DFT results

HSE06 with r2SCAN's spin-orbit shift predicts that the TeO2/HfS3 vdW heterojunction has a computed Eg(HfS3) of 1.937 eV and a computed Eg(TeO2) of 3.665 eV.

HSE06 with r2SCAN's spin-orbit shift gives LaOCl on MoSi2N4 a computed Eg(MoSi2N4) of 2.40 eV and a computed Eg(LaOCl) of 5.90 eV.

HSE06 with r2SCAN's spin-orbit shift predicts that the WTeSe/HfSe2 vdW heterojunction has a computed Eg(HfSe2) of 1.13 eV and a computed Eg(WTeSe) of 1.49 eV.

HSE06 with r2SCAN's spin-orbit shift gives WSTe on MoTeSe a computed Eg(MoTeSe) of 1.59 eV and a computed Eg(WSTe) of 1.65 eV.

HSE06 with r2SCAN's spin-orbit shift predicts that the HfNBr/InSe vdW heterojunction has a computed Eg(InSe) of 2.39 eV and a computed Eg(HfNBr) of 2.97 eV.

HSE06 with r2SCAN's spin-orbit shift predicts that the In2Se3-tet/WTeSe vdW heterojunction has a computed Eg(WTeSe) of 1.49 eV and a computed Eg(In2Se3-tet) of 1.50 eV.

HSE06 with r2SCAN's spin-orbit shift gives GeH on Mo0.75W0.25Te2 a computed Eg(Mo0.75W0.25Te2) of 1.328 eV and a computed Eg(GeH) of 1.952 eV.

HSE06 with r2SCAN's spin-orbit shift gives the MoxW1−xTe2 (x = 0.5)/In2Se3-tet vdW heterojunction a computed Eg(In2Se3-tet) of 1.50 eV and a computed Eg(Mo0.5W0.5Te2) of 1.29 eV.

HSE06 with r2SCAN's spin-orbit shift gives ZrSSe on Mo0.25W0.75Te2 (remark: unreliable, as it has next to no gap) a computed Eg(Mo0.25W0.75Te2) of 1.22 eV and a computed Eg(ZrSSe) of 1.38 eV.

HSE06 with r2SCAN's spin-orbit shift gives the HfS3/SnS vdW heterojunction a computed Eg(SnS) of 2.126 eV and a computed Eg(HfS3) of 1.937 eV.

HSE06 with r2SCAN's spin-orbit shift predicts that the WSeS/WTeS vdW heterojunction has a computed Eg(WTeS) of 1.65 eV and a computed Eg(WSeS) of 1.90 eV.

HSE06 with r2SCAN's spin-orbit shift predicts that the AlOCl/MoO3 vdW heterojunction has a computed Eg(MoO3) of 3.04 eV and a computed Eg(AlOCl) of 7.51 eV.

HSE06 with r2SCAN's spin-orbit shift predicts that the PtTe2/MoSeTe vdW heterojunction has a computed Eg(MoSeTe) of 1.592 eV and a computed Eg(PtTe2) of 0.646 eV.